PtNi$_{4}$ (I4/m, no. 87) by DFT (r2SCAN) → magnetisation 0.70 T, spin polarisation at Fermi level -74 %
IrCdLiH$_{6}$ (F$\bar{4}$3m, no. 216) by N12 → static permittivity 21.6
brannerite-type CdV2O6 (C2/m), F on O's site, site 4i at 0.33 0 0.87, in the growth that favours it most by r2SCAN with HSE06 band edges (remark: further charges may be stable) → formation energy with Fermi level at valence band top (charge +1) -2.23 eV, formation energy with Fermi level at valence band top (charge 0) 0.13 eV
CaF2 (Fm-3m), F vacancy by hybrid DFT (HSE06) → net spin moment (charge +1) 0 μB, net spin moment (charge 0) 1 μB, net spin moment (charge -1) 0 μB
EuPSe$_{3}$ (P2$_{1}$/c, no. 14), at T = 300 K by r2SCAN+rVV10 → lattice thermal conductivity (a) 1.1 W/(m K), lattice thermal conductivity (b) 1.1 W/(m K), lattice thermal conductivity (c) 1.3 W/(m K)
Hf2Zr4Ni5Ru (I4mm) by DFT (PBEsol) → density of states within about 0.4 eV of the Fermi level 0.994 states/eV per atom, highest zone-centre vibration of the computed cell 214.4 cm⁻¹
AgLaSrS$_{3}$ (Pnma, no. 62) by r2SCAN+rVV10 → highest mode slope 4.9 cm-1/GPa, highest mode Gruneisen parameter 0.86, least Gruneisen parameter of modes from 50 cm-1 0.6, bulk modulus 51 GPa
Ca$_{6}$K$_{2}$Si$_{4}$O$_{15}$ (P2/c, no. 13), calcium-site lithium (Li$_{\mathrm{Ca}}$), 2e site (0, 0.7, 0.25) by r2SCAN with HSE06 band edges (remark: further charges may be stable) → emission width at 300 K (electron capture at charge 0) 0.74 eV
Ag$_{3}$Pt (Pm$\bar{3}$m, no. 221), silver-site bismuth (Bi$_{\mathrm{Ag}}$), sublattice concentration 1/24 by DFT (r2SCAN) → lattice constant a 4.072 Å, mean distance from the doped site to its 12 nearest neighbours 2.934 Å, change in volume per atom 1.516 %
NpGaO (Pmmn, no. 59) by DFT (r2SCAN) → sizes of spin moments (with spin-orbit coupling, Np) 3.22 μB, net spin moment (with spin-orbit coupling) 4.15 μB per formula unit
(111) full-Heusler VCo$_{2}$Si surface, V termination above Co and, on the other side, Co termination above Si by DFT (r2SCAN) → mean surface energy 2.65 J/m², mean tensile surface stress averaged over directions 2.6 N/m
NbScCN (P$\bar{6}$m2, no. 187), (2,2) superlattice by DFT (PBEsol) → energy of formation -1.20 eV/atom